crystal; symmetry; theory; result
LaPrC4; P4/mmm; r2SCAN meta-GGA; "maximum phonon frequency ω_max at the Gamma point (no NAC) 1680 1/cm; minimum optical vibrational frequency 88 1/cm; root mean square phonon frequency ω_rms 599 1/cm"
B2 Co2 La1; I4/mmm, tetragonal; r2SCAN meta-GGA; "maximum phonon frequency ω_max at the Gamma point (no NAC) 608 1/cm; minimum optical vibrational frequency 121 1/cm; frequency of La vibrating in phase with its periodic images 98 1/cm"
TiVC2; R-3m; r2SCAN meta-GGA; "maximum phonon frequency ω_max at the Gamma point (no NAC) 753 1/cm; minimum optical vibrational frequency 153 1/cm; root mean square phonon frequency ω_rms 448 1/cm"
Cu1 H2 Ti2; I4/mmm, tetragonal; r2SCAN meta-GGA; "maximum phonon frequency ω_max at the Gamma point (no NAC) 1353 1/cm; minimum optical vibrational frequency 158 1/cm; frequency of H vibrating in phase with its periodic images 1248 1/cm"
Cl3 Y1; R-3c, rhombohedral; r2SCAN+rVV10; "maximum phonon frequency ω_max at the Gamma point (no NAC) 309 1/cm; Raman shift of the strongest line from 120 to 400 cm⁻¹ 167 1/cm; Raman scattering efficiency of the strongest peak in the 120–400 cm⁻¹ range 58.3 10⁻⁹ per cm and steradian; Raman efficiency summed over all non-longitudinal modes between 120 and 400 cm⁻¹ 132.2 10⁻⁹ per cm and steradian; integrated intensity of the strongest Raman peak between 120 and 400 cm⁻¹ relative to the whole spectrum 40 %"
As2 Ca1 Cu4; R-3m, rhombohedral; r2SCAN meta-GGA; "maximum phonon frequency ω_max at the Gamma point (no NAC) 210 1/cm; minimum optical vibrational frequency 69 1/cm; frequency of Ca vibrating in phase with its periodic images 165 1/cm"
V4OsSi3; P-4m2; r2SCAN meta-GGA; "maximum phonon frequency ω_max at the Gamma point (no NAC) 510 1/cm; minimum optical vibrational frequency 109 1/cm; root mean square phonon frequency ω_rms 261 1/cm"
Br6 In1 Sc1; R3, rhombohedral; r2SCAN+rVV10; "maximum phonon frequency ω_max at the Gamma point (no NAC) 264 1/cm; Raman shift of the strongest line from 120 to 400 cm⁻¹ 165 1/cm; Raman scattering efficiency of the strongest peak in the 120–400 cm⁻¹ range 638.6 10⁻⁹ per cm and steradian; Raman efficiency summed over all non-longitudinal modes between 120 and 400 cm⁻¹ 853.3 10⁻⁹ per cm and steradian; integrated intensity of the strongest Raman peak between 120 and 400 cm⁻¹ relative to the whole spectrum 54 %"
K2PaNbO6; Fm-3m; r2SCAN+rVV10; "maximum phonon frequency ω_max at the Gamma point (no NAC) 871 1/cm; Raman shift of the strongest line from 120 to 400 cm⁻¹ 370 1/cm; Raman scattering efficiency of the strongest peak in the 120–400 cm⁻¹ range 18.6 10⁻⁹ per cm and steradian; Raman efficiency summed over all non-longitudinal modes between 120 and 400 cm⁻¹ 18.8 10⁻⁹ per cm and steradian; integrated intensity of the strongest Raman peak between 120 and 400 cm⁻¹ relative to the whole spectrum 17 %"
Al1 Bi1 F6; R-3, rhombohedral; r2SCAN+rVV10; "maximum phonon frequency ω_max at the Gamma point (no NAC) 591 1/cm; Raman shift of the strongest line from 120 to 400 cm⁻¹ 235 1/cm; Raman scattering efficiency of the strongest peak in the 120–400 cm⁻¹ range 61.3 10⁻⁹ per cm and steradian; Raman efficiency summed over all non-longitudinal modes between 120 and 400 cm⁻¹ 104.4 10⁻⁹ per cm and steradian; integrated intensity of the strongest Raman peak between 120 and 400 cm⁻¹ relative to the whole spectrum 58 %"
TlSb(PO4)2; P-3; r2SCAN meta-GGA; "maximum phonon frequency ω_max at the Gamma point (no NAC) 1267 1/cm; Raman shift of the strongest line from 700 to 1400 cm⁻¹ 1267 1/cm; Raman scattering efficiency of the strongest peak in the 700–1400 cm⁻¹ range 177.8 10⁻⁹ per cm and steradian; Raman efficiency summed over all non-longitudinal modes between 700 and 1400 cm⁻¹ 212.5 10⁻⁹ per cm and steradian; integrated intensity of the strongest Raman peak between 700 and 1400 cm⁻¹ relative to the whole spectrum 25 %"
Au5 La1; P6/mmm, hexagonal; r2SCAN meta-GGA; "maximum phonon frequency ω_max at the Gamma point (no NAC) 187 1/cm; minimum optical vibrational frequency -19 1/cm"
LaNi2H5; Cmm2; r2SCAN meta-GGA; "maximum phonon frequency ω_max at the Gamma point (no NAC) 1699 1/cm; minimum optical vibrational frequency 97 1/cm; frequency of H vibrating in phase with its periodic images 1169 1/cm"